r2SCAN predicts that Pd2Ge (I4/mmm) has a wavelength of the dip in reflectivity of 400 nm and a reflectivity at the bottom of the spectral dip of 40 %.
r²SCAN with HSE06 band edges predicts that N_O in Ba5SrO6 (C2/m, no. 12) (4i site, fractional coordinates 0.26, 0, 0.75, growth regime where this defect forms most readily) has a formation energy at the VBM for charge state 0 of 1.22 eV and a formation energy at the VBM for charge state -1 of 3.45 eV.
r²SCAN with HSE06 band edges predicts that Si_Mg in CaMg3SiN4 (I41/a, no. 88) (16f site, fractional coordinates 0.03, 0.09, 0.56) (remark: further charges may be stable) has a zero-phonon transition energy for hole capture by the q = +1 defect of 3.20 eV, a lattice relaxation energy for hole capture by the +1 charge state of 0.96 eV, an avg. phonon energy (h⁺ capture at q = +1) of 59 meV, a Huang–Rhys factor S (lower bound, hole capture, q = +1) of 16.1, a classical nonradiative hole-trapping barrier (defect charge +1 before capture) of 1.32 eV and a PL peak position for radiative hole capture by the +1 charge state of 2.24 eV.
HSE06 predicts that Rb2Ge2Se5 (C2/c, no. 15) has a calculated minimum direct band gap of 2.57 eV and a calculated band gap in the presence of spin-orbit coupling of 2.55 eV.
r²SCAN+rVV10 shifted to the HSE06 gap gives YInSe3 (R3m) a real part of the refractive index at 589 nm with the electric field perpendicular to c of 2.77 and a refractive index nc at 589 nm of 2.96.
r²SCAN+rVV10 gives ordered SnTe0.2S0.8 (C2/m, no. 12) an optical dielectric constant (real part, 633 nm) of 18 and an imaginary part of the dielectric constant at a wavelength of 633 nm of 36.
r2SCAN predicts that Y3Mg (P63/mmc, no. 194) has a bulk modulus B of 39 GPa.
r²SCAN+rVV10 gives Rb2Sm2US6 (C2/m, no. 12) an average Bader charge of Rb of 0.82 e, an average Bader charge of Sm of 1.95 e, an average Bader charge of U of 2.14 e and an average Bader charge of S of -1.28 e.
crystal optics for second-harmonic generation (r²SCAN's bands, shifted to HSE06's gap) gives Ga(IO3)3 (P63, no. 173) (wavelength: 1064) a spatial walk-off in the optimum phase-matching direction for SHG of 1064 nm light of 3.1 °, a birefringence Δn at 1064 nm of 0.091 and a shortest phase-matched second-harmonic wavelength of 366 nm.
DD-RSH-CAM gives interstitial Zr in Zr2WO4(PO4)2 (Pbcn) a trap level Et − Ev (3+/4+) of 4.51 eV, a trap depth Ec − Et (3+/4+) of 3.07 eV, a trap level Et − Ev (2+/3+) of 5.19 eV and a trap depth Ec − Et (2+/3+) of 2.38 eV.
r2SCAN gives LiSGaF (LiSrGaF6) (P-31c, no. 163) a ratio of bulk modulus to shear modulus of 2.18, a vl of 5.10 km s⁻¹, a transverse acoustic velocity of 2.72 km s⁻¹, an average elastic wave velocity vm of 3.04 km s⁻¹, a TD of 383 K and a minimum lattice thermal conductivity of 1.0 W/m·K.
r²SCAN+U shifted to the HSE06 gap predicts that Mg2NiTa2O8 (C2/c) has a static index of refraction (electronic only) of 1.99, an ε_inf of 3.97, a real refractive index (589 nm) of 2.03, a static electronic birefringence of 0.040, a birefringence Δn at 589 nm of 0.042 and an Abbe no. of 38.
r2SCAN gives Y3MnNi8 (R3m, no. 160) an Y 4d partial density of states at the Fermi level per eV per Y atom of 0.32, a Mn 3d partial density of states at the Fermi level per eV per Mn atom of 0.22 and a Ni 3d partial density of states at the Fermi level per eV per Ni atom of 0.55.
r2SCAN gives GaAl3Sb4 (P3m1) (remark: doubtful) a direction-averaged optical dielectric constant of 11.05 and a mean long-wavelength refractive index of 3.324.
r²SCAN+rVV10 predicts that Sr2RhIrGe2 (Ibam) has a ⟨V_Bader⟩(Sr) of 24.5 Å³, a ⟨V_Bader⟩(Rh) of 18.9 Å³, a ⟨V_Bader⟩(Ir) of 21.4 Å³ and a ⟨V_Bader⟩(Ge) of 28.6 Å³.
r²SCAN+U gives FeO (C2/c) a total magnetic moment per atom of 0.00 Bohr magnetons per atom.
r2SCAN predicts that Ag3MnCr8S16 (R3m, no. 160) has a volume scaling exponent of the magnetic moment of 0.54 and a bulk modulus under hydrostatic loading of 87.6 GPa.
MACE-MPA-0 (machine-learned potential) gives YGe3 (Cmcm, no. 63) (+2.4% biaxial strain parallel to (010), zero out-of-plane strain) a strain energy of 12.22 meV/atom and a mean biaxial stress (tension positive) of 3.679 GPa.
r2SCAN gives Fr2PdCl6 (Fm-3m, no. 225) a one-dimensional root-mean-square displacement of chlorine at 0 K of 6.1 pm, a one-dimensional root-mean-square displacement of chlorine at 300 K of 15.1 pm, a one-dimensional root-mean-square displacement of palladium at 0 K of 4.0 pm, a one-dimensional root-mean-square displacement of palladium at 300 K of 12.5 pm, a one-dimensional root-mean-square displacement of francium at 0 K of 4.2 pm and a one-dimensional root-mean-square displacement of francium at 300 K of 14.8 pm.
HSE06 gives SnF4 (I4/mmm, no. 139) a calculated band gap Eg of 5.67 eV.
r2SCAN gives La2Au3Ga (Imm2, no. 44) an occupation n_4s per Ga atom of 1.3, a band center ε_4s − EF of occupied Ga states of -6.58 eV, an occupation n_4p per Ga atom of 2.3 and a band center ε_4p − EF of occupied Ga states of -2.43 eV.
r²SCAN+U gives CuFe3(PO4)4 (Pm, no. 6) a paramagnetic Curie temperature θp of -194 K.
Experimentally, CsCdAuS2 (orthorhombic) has a band gap of 3.06 eV. LC-ωPBE gives CsCdAuS2 (Cmme, no. 67) (geometry from r2SCAN plus rVV10 nonlocal correlation) a calculated band gap Eg of 7.45 eV.
optB88-vdW predicts that C2H8N6NiS2 (P21/c, no. 14) (at p = 2 GPa) (remark: doubtful) has an electron effective mass m* of 2.58 mₑ.